DFT results

PtPd2Ni9 (P4/mmm, tetragonal), Ga on the Pt site, substitution level 1/4 by PBEsol → substitution energy E_sub -0.90 eV
Zn3Ta2O8 (C2/c), at 300 K by r²SCAN → heat-carrier mean free path (median) 98 nm, median group speed of heat-conducting phonon modes 2.4 km/s, median heat-carrier lifetime 32 ps